Simulation summary

With DFT-r2SCAN, we obtain for monoclinic Rb₂Cu₃InF₁₂ (rubidium copper indium fluoride) (space group No. 12) an E_hull of 15 meV per atom, an E_coh of 3.78 eV/atom and a ρ of 4.23 g/cc.
Calculations on tetragonal intermetallic Sr₂Zn₃Ga₅ (space group No. 115) with DFT-r2SCAN yield an atomic volume of 20 Å3/atom.
Calculations on cubic intermetallic Nb₆GaPb (space group No. 200) with SevenNet-0 (machine-learned potential) yield an E_form of 0.0 eV/atom.
With DFT-HSE06, we obtain for a promethium dopant on a sodium site in trigonal RbNaZn₂P₂ (rubidium sodium zinc phosphide) (space group No. 164) (remark: further charges may be stable; 4f levels left out) a (+/2+) defect level above the top of the valence band of 0.95 eV and a (+/2+) defect level below the bottom of the conduction band of 0.66 eV.